Within RPBE, Ni<sub>2</sub>InSb (space group No. 31) is found to have a unit cell volume of 140.4 Å³ and a number of atoms in the cell of 8.
InSbSe<sub>2</sub>Te (space group No. 160) was studied in SevenNet-0+D3(BJ) (machine-learned potential), where its unit cell volume (hexagonal axes, Z = 3) equals 409.5 Å³.
Within DFT-r2SCAN, CsVAsPS<sub>7</sub> (space group No. 1) is found to have a volume of the conventional unit cell of 294.2 Å³ and a number of atoms in the cell of 11.
In<sub>3</sub>PAs<sub>2</sub> (space group No. 156) was studied in DFT-PBEsol, where its cell volume (6 atoms) equals 163.7 Å³.
PbGaAlO<sub>4</sub> (space group No. 125) was studied in B3LYP, where its unit cell volume equals 214.9 Å³ and its number of atoms in the cell equals 14.
Sc<sub>6</sub>TeO<sub>12</sub> (space group No. 148) was studied in SOGGA, where its cell volume (hexagonal axes, 57 atoms) equals 640.6 Å³ and its volume per atom equals 11.24 Å³.
Within PET-OMat-S+D3(BJ) (machine-learned potential), Cu<sub>2</sub>PbGeSe<sub>4</sub> (space group No. 82) is found to have a unit cell volume of 400.0 Å³ and a number of formula units Z of 2.
Within PET-MAD-S 1.6 (machine-learned potential), MgCdTe2 (space group Pm) is found to have a unit cell volume of 280.9 Å³, a number of atoms in the cell of 8 and a volume per atom of 35.11 Å³.